First-principles data

MnTiF6 [No. 225] was studied in HSE06, where its mean atomic volume equals 16 Å^3/atom.

CdB2ZrS3O3 [No. 1] was studied in HISS, where its computed Eg (direct) equals 4.139 eV, its harmonic average of the effective mass of holes over crystal directions equals 1.657 m₀, its shear modulus (VRH average) equals 22.17 GPa, its Young's modulus E in the Hill approximation equals 55.23 GPa, its isotropic Poisson ratio (VRH) equals 0.246 and its polycrystalline longitudinal sound velocity equals 4.319 km s⁻¹.

MnCu6Au2 [No. 12] was studied in r2SCAN, where its N_3d(EF) of Mn in states/(eV·Mn atom) equals 0.37, its N_3d(EF) of Cu in states/(eV·Cu atom) equals 0.10 and its N_5d(EF) of Au in states/(eV·Au atom) equals 0.077.

Within r2SCAN, TlCdO(AsO4) [No. 15] is found to have an electric field gradient (EFG) Vzz at thallium nuclei of -45.9 ×10²¹ V/m², an EFG asymmetry parameter η at the Tl site of 0.22, an electric field gradient (EFG) Vzz at cadmium nuclei of -18.5 ×10²¹ V/m², an EFG asymmetry parameter η at the Cd site of 0.70, an electric field gradient (EFG) Vzz at arsenic nuclei of 2.80 ×10²¹ V/m² and an EFG asymmetry parameter η at the As site of 0.51.

Within r2SCAN, amorphous ZrO2 on monolayer WSe2 (remark: a learned potential made the glass; this method failed its lab check) is found to have a dielectric layer mass density of 5.262 g/cc and an insulator ε∞ of 4.525.

Rb2TeSe4 [No. 12] was studied in HSE06 + SOC, where its σ/τ (undoped, best-conducting axis, 900 K) equals 0.0015 ×10¹⁸ per Ω m s, its undoped σ/τ along the second-best conducting axis at 900 K equals 0.00037 ×10¹⁸ per Ω m s and its undoped σ/τ along the least conducting axis at 900 K equals 0.00034 ×10¹⁸ per Ω m s.

Tl3LaPu2Se6 [No. 12] was studied in r2SCAN+rVV10, where its electron occupation of the 6d subshell per plutonium atom equals 2.0, its electron occupation of the 5f subshell per plutonium atom equals 5.3, its normalized first moment of the occupied Pu 5f projected density of states about the VBM equals -0.62 eV, its electron occupation of the 4p subshell per selenium atom equals 4.5 and its normalized first moment of the occupied Se 4p projected density of states about the VBM equals -2.39 eV.

C6F6 [No. 14] was studied in PET-MAD-S 1.6+D3(BJ) (machine-learned potential) (remark: doubtful: it relaxed to a cell whose proportions differ from the given one's by over 8%), where its E_f equals -1.0 eV/atom.

AuAsOSe [No. 4] was studied in HSE06, where its computed smallest direct gap equals 2.68 eV, its computed band gap with SOC equals 2.45 eV and its computed min. direct gap (incl. SOC) equals 2.59 eV.

La8Rh2C [C2/m] was studied in r2SCAN, where its resistivity–mean free path product along the worst axis equals 47.8 ×10⁻¹⁶ Ω m² and its spin polarisation of the current equals 37 %.

MnFe3Al2 [Cmmm] was studied in PBEsol, where its ωp for majority-spin electrons equals 2.9 eV, its Fermi-level DOS of majority-spin electrons equals 0.32 per eV per atom, its λep for majority-spin carriers equals 0.25, its transport EPC parameter in the majority spin channel equals 0.27, its minority-spin plasma energy equals 2.3 eV and its N(EF) for minority spin equals 0.56 per eV per atom.

Within r2SCAN+rVV10 shifted to the HSE06 gap, Bi2AlSe4Br [C2/m] is found to have a computed absorption onset relative to the band gap of 0.33 eV, a direct absorption edge (α = 10 μm⁻¹) of 2.70 eV, an optical absorption coefficient for vertical transitions at a wavelength of 589 nm of 0.49 per μm and an ideal solar cell efficiency for a 0.5 μm thick absorber with direct absorption only of 16.6 %.

P63/mmc Os(0001) on top of R-3c PrAlO3(10-11), lattice match 2 was studied in r2SCAN+rVV10 with HSE06 band edges (remark: this method failed a lab check: a barrier's change between two metals on one substrate; 4f levels left out), where its electron barrier height equals 1.89 eV and its hole barrier height equals 3.55 eV.

Within r2SCAN+U shifted to the HSE06 gap, Sr6MnO8 [No. 225] is found to have a direct absorption edge (α = 10 μm⁻¹) of 3.79 eV, an optical absorption coefficient for vertical transitions at a wavelength of 589 nm of 0.00 per μm and an ideal solar cell efficiency for a 0.5 μm thick absorber with direct absorption only of 0.8 %.

R-3m RbSmSe2(10-14) on top of F-43m GaN(110) was studied in r2SCAN+rVV10 with HSE06 band edges (remark: 4f levels left out), where its valence band offset Ev(RbSmSe2) − Ev(GaN) equals 0.189 eV and its conduction band offset Ec(RbSmSe2) − Ec(GaN) equals -0.303 eV.

Within PBEsol, Lu3S2 [No. 166] is found to have a lowest optical-branch frequency at the BZ center (negative for an imaginary mode) of 76.97 cm^-1.